formula, symmetry, system, theory, remark, result
Sr₂Ag₂In(100) surface, No. 15, 10.3 Å film, rev-vdW-DF2, -, computed electronic band gap 0.00 eV
monoclinic ZrO2, P21/c, C on O's site next to Si on Zr's site, HSE06, -, (+4/+3) CTL above the VBM 2.78 eV; (+4/+3) CTL below the CBM 2.43 eV; (+3/+2) CTL above the VBM 2.81 eV; (+3/+2) CTL below the CBM 2.40 eV; (+2/-2) CTL above the VBM 3.44 eV; (+2/-2) CTL below the CBM 1.77 eV
MnN₂Se₂(001) surface, No. 12, terminated by Se over Mn, r2SCAN+rVV10, -, electron work function 5.27 eV
Al₂CO, No. 115, at 300 K, r2SCAN, -, a-axis κph within one 100 nm crystallite 35 W m⁻¹ K⁻¹; b-axis κph within one 100 nm crystallite 35 W m⁻¹ K⁻¹; intragrain lattice thermal conductivity along c for a grain size of 100 nm 24 W m⁻¹ K⁻¹
pyrochlore Sc₂Si₂O₇, -, "interstitial H (Hᵢ), in the growth that favours it most", r2SCAN with HSE06 band edges, -, formation energy with the Fermi level at midgap 1.74 eV
HfTiN₂, No. 166, -, r2SCAN, -, electron work function of the most easily formed surface with its most stable termination in the nitrogen-rich limit 2.35 eV
Cu₅Ga, No. 155, -, r2SCAN, -, smallest copper–copper separation d_min 2.55 Å; Cu–Ga nearest-neighbor distance 2.56 Å
ZrNi₁₅Sn₄(001) surface, No. 123, no spin, r2SCAN, -, surface energy γ 1.97 J/m2
half-Heusler ErPdBi, -, -, PBEsol, -, formation energy per atom -0.89 eV/atom
C7H9NO2Se, P1, on the lattice of C7H9NO2S, HSE06+BSE, -, lowest direct exciton binding energy 1.609 eV; lowest dipole-allowed exciton energy 4.090 eV; refractive index at 589 nm including excitonic effects 1.879
Na₂AcBiSe₄, No. 10, -, MACE-MPA-0 (machine-learned potential), -, bulk modulus B 31 GPa
n = 2 Ruddlesden–Popper Sr₃Ti₂O₇, -, -, LDA, -, formation energy per atom -3.49 eV/atom
HoMn₂Ge₂, No. 139, -, r2SCAN, -, crystal density 7.81 g/cm3; formation energy ΔEcp relative to the most competing phases -64 meV atom⁻¹; DOS at the Fermi level 0.50 per eV per atom
K₂AmCl₈, No. 12, -, r2SCAN+rVV10, -, energy above the hull (EAH) 72 meV atom⁻¹; cohesive energy per atom 3.10 eV/atom; crystal density 2.90 g/cm3; ΔHf (incl. SOC) -1.767 eV/atom
Ca₃La₂Rh₂, No. 12, -, r2SCAN, -, 11 component of the elastic stiffness tensor in Voigt notation 48.9 GPa; 12 component of the elastic stiffness tensor in Voigt notation 23.0 GPa; 13 component of the elastic stiffness tensor in Voigt notation 14.2 GPa; 22 component of the elastic stiffness tensor in Voigt notation 75.0 GPa; 23 component of the elastic stiffness tensor in Voigt notation 24.6 GPa; 33 component of the elastic stiffness tensor in Voigt notation 50.8 GPa
Rb₆Te₂SeS, No. 143, -, PET-MAD-S 1.6 (machine-learned potential), -, "c44 10.24 GPa; VRH Poisson's ratio 0.258; speed of sound (longitudinal, polycrystalline) 2.772 km/s; polycrystalline transverse sound velocity 1.584 km/s; θD^el 151.7 K"
Ba₂CaPt₄Sn₃, No. 115, -, r2SCAN, -, N_5d(EF) of Ba in states/(eV·Ba atom) 0.68; N_3d(EF) of Ca in states/(eV·Ca atom) 0.35; N_5d(EF) of Pt in states/(eV·Pt atom) 0.32; N_5s(EF) of Sn in states/(eV·Sn atom) 0.045; N_5p(EF) of Sn in states/(eV·Sn atom) 0.72
Ca₃Rh₄Ge₄, No. 217, -, r2SCAN, -, mean Bader effective charge QB of Ca 1.42 e; mean Bader effective charge QB of Rh -0.87 e; mean Bader effective charge QB of Ge -0.19 e
stannite CuZn₂InSe₄, -, "Cu-on-Zn antisite (Cu(Zn)), in the growth that favours it most", r2SCAN with HSE06 band edges, -, charge-state 0 formation energy (EF at the VB maximum) 0.18 eV; charge-state -1 formation energy (EF at the VB maximum) 0.86 eV
film of cubic titanium carbide (100) on fcc aluminum(100), -, -, r2SCAN+rVV10, -, work of separation W_sep 2.37 J/m2; shortest film–substrate distance 2.00 Å; junction contact potential 0.308 eV
La₂Co₃NiB₄, No. 21, -, r2SCAN, -, modulus of rigidity 86 GPa; E 216 GPa
HgIn₂Se₃(100) surface, No. 51, -, r2SCAN+rVV10, -, surface energy γ 0.31 J/m2
Zr₃PdZn₈, No. 160, -, r2SCAN, -, mean Bader effective charge QB of Zr 1.25 e; mean Bader effective charge QB of Pd -0.71 e; mean Bader effective charge QB of Zn -0.38 e
Mn2FeAl3, P4/mmm, -, r2SCAN, -, crystal density 5.15 g/cm3; formation energy ΔEcp relative to the most competing phases 17 meV atom⁻¹; cohesive energy per atom 3.93 eV/atom; DOS at the Fermi level 0.48 per eV per atom
V2CuAu, P4mm, -, r2SCAN, -, unscreened intraband plasma energy 1.58 eV; lowest principal unscreened plasma frequency 1.33 eV; lowest volume plasmon energy Ep 12.48 eV; solar absorptivity of the opaque material 42 %; T_vis of a 10 nm film 14 %; bandwidth of hyperbolic dispersion 0.00 eV
Sr₁₆Ru₁₅O₄₈, No. 2, -, r2SCAN, -, 24 component of the elastic stiffness tensor in Voigt notation 2.2 GPa; 25 component of the elastic stiffness tensor in Voigt notation -3.6 GPa; 26 component of the elastic stiffness tensor in Voigt notation -0.5 GPa; 34 component of the elastic stiffness tensor in Voigt notation 1.7 GPa; 35 component of the elastic stiffness tensor in Voigt notation -2.1 GPa; 36 component of the elastic stiffness tensor in Voigt notation 9.6 GPa
Mn₂Co₃Au₃, No. 47, -, r2SCAN, -, frequency of the lowest Γ-point optical mode (negative values denote imaginary frequencies) 67.68 1/cm
CrNiRuAl, No. 216, -, r2SCAN, -, cell volume per atom 12.6 Å^3/atom
film of hexagonal zirconium diboride (10-11) on skutterudite cobalt triantimonide (110), -, -, r2SCAN+rVV10, -, shortest film–substrate distance 1.97 Å
melt-quenched amorphous GeTeSe (atomic ratio Ge:Te:Se = 14:73:13), -, -, r2SCAN+rVV10, a learned potential made the glass; this method failed its lab check; its conductivities tend to be low, κAF at 600 K 0.131 W m⁻¹ K⁻¹
MgCo₄Sn₆, No. 121, -, r2SCAN, -, resistivity–mean free path product along the worst axis 35.3 ×10⁻¹⁶ Ω m²
LaY₃S₆, No. 148, -, Boltzmann equation in r2SCAN+rVV10, -, "fractional contribution of intermode tunnelling to κph at T = 300 K from the phonon Boltzmann equation in r2SCAN 13.14 %; κL,max/κL,min at 300 K (r2SCAN, BTE) 1.16; lattice thermal conductivity along the least conductive direction at 300 K (BTE, r2SCAN) 2.09 W m⁻¹ K⁻¹; r2SCAN Boltzmann-equation mean phonon linewidth relative to frequency at 300 K 2.06 %; direction-averaged lattice thermal conductivity κL at 300 K from dispersion-corrected r2SCAN 2.2 W m⁻¹ K⁻¹"